AgMoF6 (silver molybdenum fluoride) (P-1, triclinic) by r2SCAN+U => Pugh ratio (K/G) 2.92, longitudinal wave speed cL 2.17 km/s, transverse acoustic velocity 1.05 km/s, Debye sound velocity vD 1.18 km/s, T_Debye 141 K, κL,min 0.38 W/mK
Tl2HfSe3 (thallium hafnium selenide) (P21/m, monoclinic) by r2SCAN+rVV10 => Pugh ratio (K/G) 1.93, longitudinal wave speed cL 2.68 km/s, transverse acoustic velocity 1.48 km/s, Debye sound velocity vD 1.65 km/s, T_Debye 163 K, κL,min 0.34 W/mK